Computed values

According to r2SCAN meta-GGA, Ti5CN4 (space group R-3m, no. 166) has a mean ε2 of the transitions between bands from 800 to 2500 nm of 11.6, a mean absorption of a small sphere in water from 700 to 1350 nm of 4.0 μm² per μm³ and a mean absorption of a small sphere in water from 400 to 700 nm of 31.5 μm² per μm³.

At the r2SCAN meta-GGA level, SrCuAuGe2 (space group I-4m2, no. 119) shows a permittivity at 633 nm (ε1) of 4.3 and a permittivity at 633 nm (ε2) of 8.0.

At the HSEsol level, Cd32SnSe23S8 (space group Cm, no. 8) (remark: the magnetic order is undecided) shows a largest atomic moment of 0.33 μB and a magnetisation of 0.01 T.

At the r²SCAN with HSE06 band edges level, F on the Se site in FeSbSe (space group P21/c, no. 14) shows a unpaired electrons (charge +1) of 0.00, a unpaired electrons (charge 0) of 1 and a unpaired electrons (charge -1) of 2.

According to r2SCAN meta-GGA, BiSc2IrO8 (space group Cmmm, no. 65) has a highest phonon frequency of 759 cm-1, a mean phonon frequency of 364 cm-1, a Debye temperature of the mean phonon frequency of 698 K, a widest phonon gap of 0 cm-1, a zero point energy of 67.6 meV/atom and an isochoric specific heat at 298 K of 0.367 J/(g K).

According to HSE06, of the electrons alone, at long wavelengths, kesterite-type Ag2ZnGeS4 has a birefringence of 0.044 and a refractive index of 2.402.

According to r2SCAN meta-GGA, YTiAs2 (space group R-3m, no. 166) has an electrons per atom (filled shells, Y 4d) of 2.1, an electrons per atom (filled shells, Ti 3d) of 2.8, a band centre from the Fermi level (filled shells, Ti 3d) of -2.50 eV, an electrons per atom (filled shells, As 4s) of 1.6, a band centre from the Fermi level (filled shells, As 4s) of -11.32 eV and an electrons per atom (filled shells, As 4p) of 3.9.

According to r2SCAN meta-GGA, Ti10Ga3Sb3 (space group P-62m, no. 189) has a states at the Fermi level per eV per atom of its element (Ti 3d) of 0.89, a states at the Fermi level per eV per atom of its element (Ga 4s) of 0.004, a states at the Fermi level per eV per atom of its element (Ga 4p) of 0.076, a states at the Fermi level per eV per atom of its element (Sb 5s) of 0.003 and a states at the Fermi level per eV per atom of its element (Sb 5p) of 0.054.